Calculated properties

Mo6HTe8 [R-3, rhombohedral] by DFT (r2SCAN) => cell volume V (hexagonal axes) 1109 Å³, number of atoms in the cell 45
ScFrO2 [Pna21, orthorhombic] by DFT (r2SCAN) => unit cell volume 349.8 Å³, number of atoms in the cell 16, volume per atom 21.86 Å³
La2CCl2 [P-3m1, trigonal] by MACE-MPA-0+D3(BJ) (machine-learned potential) => volume of the conventional unit cell (Z = 1) 126.3 Å³
Ga2CuRu4Mn [P4/mmm, tetragonal] by PET-OMat-S (machine-learned potential) => cell volume V (8 atoms) 107.6 Å³
TlSrO6I [P312, trigonal] by DFT (r2SCAN) => unit cell volume 138.0 Å³, number of atoms in the cell 9, volume per atom 15.34 Å³
Rh2Pt4In7Sn [Pm] by hybrid DFT (HSE06) => cell volume V 290.5 Å³, number of atoms in the cell 14
ordered K0.5Na0.5AlSi [P4mm, tetragonal] by DFT (r2SCAN) => conventional cell volume (6 atoms) 139.8 Å³
Cu2Sb-type manganese aluminum germanide by DFT (r2SCAN) => unit-cell volume (6 atoms) 89.04 Å³
palladium silicide [I4/mmm, tetragonal] by DFT (PBEsol) => unit cell volume 90.39 Å³, number of atoms in the cell 6
PtBa2O4 [Pbam, orthorhombic] by SevenNet-l3i5 (machine-learned potential) => unit cell volume (Z = 2) 241.7 Å³
HfZrSi [Fmmm] by DFT (r2SCAN) => volume of the unit cell 454.8 Å³, number of formula units Z 8
RhZn [Pm-3m] by DFT (r2SCAN) => unit-cell volume 26.66 Å³, number of atoms in the cell 2
InAlNa2Si4O12 [C2, monoclinic] by PET-MAD-S 1.6 (machine-learned potential) => unit cell volume 432.6 Å³, number of formula units Z 2, volume per atom 10.81 Å³
RbGaSbH [P3m1] by DFT (LDA) => unit cell volume 97.83 Å³, number of atoms in the cell 4, volume per atom 24.46 Å³
PdCu [R-3m, rhombohedral] by PET-MAD-S 1.6 (machine-learned potential) => volume of the conventional unit cell (hexagonal axes) 79.46 Å³, number of atoms in the cell 6
Ni2TiHf3Si4 [Amm2, orthorhombic] by HISS => unit cell volume 298.4 Å³, number of formula units Z 2
Zn4AgPtLa2 [Amm2, orthorhombic] by BLYP => volume of the unit cell (Z = 2) 354.1 Å³, volume per atom 22.13 Å³
LaYFe2CSi2 [Cm] by DFT (PBEsol) => unit cell volume (14 atoms) 223.5 Å³
distrontium cerate [Pbam, orthorhombic] by r2SCAN+rVV10 => unit-cell volume (14 atoms) 226.1 Å³
Mg3HfTi2Cu6 [Cmmm] by DFT (PBEsol) => unit cell volume 362.6 Å³, number of formula units Z 2
Hf5ThN6 [C2/m, monoclinic] by DFT (r2SCAN) => unit cell volume 300.2 Å³, number of formula units Z 2
K2AgGaF6 [Fm-3m] by DFT (PBEsol) => unit cell volume 616.1 Å³, number of atoms in the cell 40
Ag2HgSiSe4 [I-42m] by r2SCAN+rVV10 => unit cell volume 407.0 Å³, number of atoms in the cell 16, volume per atom 25.44 Å³
In4CoPd [P4/mmm, tetragonal] by DFT (LDA) => conventional cell volume (6 atoms) 117.4 Å³, volume per atom 19.57 Å³